[rMS-RPBEl] Sr₃Ag₂Sn₂P₄ [P3̄m1] (remark: doubtful: it includes the strain energy of another functional's geometry): enthalpy of formation = -0.45 eV per atom
[r²SCAN] LaFeN₂(011̄2) slab [P3₁21], N-terminated, with N and FeN beneath: surface formation energy = 1.34 J/m²
[r2SCAN+rVV10] Y4AlTe3 [Cmmm]: ratio of absorption cross-section to particle volume for a small sphere suspended in water at wavelengths of 400 to 700 nm = 20 μm²/μm³, ratio of absorption cross-section to particle volume for a small sphere suspended in water at wavelengths of 700 to 1350 nm = 11 μm²/μm³
[r2SCAN+rVV10] K₂AcScTe₄ [P2/m]: principal EFG component V_zz at the Sc site = 0.71 ×10²¹ V/m², EFG asymmetry parameter η at the Sc site = 0.72, magnitude of C_Q(Sc) = 3.76 MHz, highest-frequency Sc NQR line = 0.763 MHz, principal EFG component V_zz at the Ac site = -7.81 ×10²¹ V/m², EFG asymmetry parameter η at the Ac site = 0.76
[r2SCAN+rVV10] GeVTe3 [P-1], (001) surface, ending in 3 Te over Ge: surface formation energy = 0.17 J/m²
[GGA-PBEsol] AlB2-type WB2 [P6/mmm] (remark: without LO-TO splitting): highest-frequency Γ mode without LO–TO splitting = 859 cm-1
[optB88-vdW] ZrIBr₂ [Amm2], I-site Te, 1 in 8 (remark: doubtful: it includes the strain energy of another functional's geometry): substitutional energy = 0.81 eV
[r²SCAN] V₂CuAu [P4mm]: magnetic moment = 0.00 μB per atom
[r²SCAN] BaPb₂BrF₅ [P4/nmm]: enthalpy of formation = -2.90 eV per atom
[PET-OMat-S (machine-learned potential)] Al₂PSb [R3m], -1.2% biaxial strain in the (0001) plane: energy relative to the unstrained structure = 2.718 meV atom⁻¹, average in-plane normal stress (+ tensile, − compressive) = -1.461 GPa
[r²SCAN] LaAg₂ [Imma]: rms vibrational amplitude of lanthanum along a single axis at T = 0 K = 0.042 Å, rms vibrational amplitude of silver along a single axis at T = 0 K = 0.045 Å
[r2SCAN+rVV10] film of Nb₂Se₃(101̄) on Gd₃Ga₅O₁₂(110) (remark: this method failed a lab check: work of separation): work per unit area to separate the interface into two free surfaces = 0.86 J/m²